CsBiCo2Br8 (space group R-3) was studied in r2SCAN+U+rVV10, where its in-plane (ab) electron effective mass equals 8.2 mₑ. Na4DySc3Te8 (space group R-3m) was studied in r2SCAN+rVV10, where its in-plane (ab) electron effective mass equals 0.57 mₑ and its effective mass of electrons along the crystallographic c axis equals 1.1 mₑ. Within r2SCAN, Na5CaTaP4 (space group Cc) is found to have a me* at 8° from [101] of 0.54 mₑ, an electron mass parallel to the b-axis of 0.96 mₑ and a me* at 6° from [10−1] of 1.4 mₑ. PtGeS (space group Pca21) was studied in r2SCAN, where its effective mass of electrons along the crystallographic c axis equals 0.22 mₑ, its electron effective mass along the a axis equals 0.26 mₑ and its electron mass parallel to the b-axis equals 0.37 mₑ. Within r2SCAN+rVV10, KNaRuBr6 (space group P312) is found to have an in-plane (ab) electron effective mass of 3.5 mₑ. Ba2(CN2)Cl2 (space group C2/m) was studied in r2SCAN+rVV10, where its electron mass parallel to the b-axis equals 0.61 mₑ, its me* at 4° from [101] equals 0.66 mₑ and its me* at 20° from [10−1] equals 0.82 mₑ. CsHgNiCl6 (space group C2) was studied in r2SCAN+U+rVV10, where its electron mass parallel to the b-axis equals 9.5 mₑ and its electron effective mass along the a axis equals 19 mₑ. Within r2SCAN, Na2Sc2RuO6 (space group C2/m) is found to have a me* (8° from [100]) of 12 mₑ, an electron mass parallel to the b-axis of 23 mₑ and an effective electron mass at 8° to the ab-plane normal of 37 mₑ. Within r2SCAN, NaCmNb4O12 (space group I4/mmm) is found to have an in-plane (ab) electron effective mass of 0.32 mₑ. ScPuCl5 (space group C2/c) was studied in r2SCAN+rVV10, where its electron mass parallel to the b-axis equals 3.1 mₑ, its me* (3° from [100]) equals 3.3 mₑ and its effective electron mass at 3° to the ab-plane normal equals 11 mₑ. C18H12BeN2O2S2 (space group Aea2) was studied in r2SCAN+rVV10, where its electron effective mass along the a axis equals 4.6 mₑ, its electron mass parallel to the b-axis equals 4.9 mₑ and its effective mass of electrons along the crystallographic c axis equals 6.6 mₑ. C8H7BrO4 (space group P21/c) was studied in r2SCAN+rVV10, where its electron effective mass along the a axis equals 1.7 mₑ, its electron mass parallel to the b-axis equals 3.0 mₑ and its me* (⊥ ab) equals 8.0 mₑ. Within r2SCAN+rVV10, PNF2 (space group Cmc21) is found to have an electron effective mass along the a axis of 0.56 mₑ, an electron mass parallel to the b-axis of 0.58 mₑ and an effective mass of electrons along the crystallographic c axis of 0.59 mₑ. Within r2SCAN+rVV10, Tl2CuHgBr6 (space group C2/m) is found to have an electron mass parallel to the b-axis of 2.9 mₑ, a me* (2° from [001]) of 16 mₑ and an electron mass in a direction 2° away from the perpendicular to the b–c plane of 43 mₑ. C18H14N2O4Zn (space group C2/c) was studied in r2SCAN+rVV10, where its electron mass in a direction 10° away from the perpendicular to the b–c plane equals 3.8 mₑ, its electron mass parallel to the b-axis equals 8.4 mₑ and its me* (10° from [001]) equals 15 mₑ. Within r2SCAN, Ba2AcSbO6 (space group C2/m) is found to have an effective electron mass at 13° to the ab-plane normal of 0.41 mₑ, an electron mass parallel to the b-axis of 0.42 mₑ and a me* (13° from [100]) of 0.45 mₑ.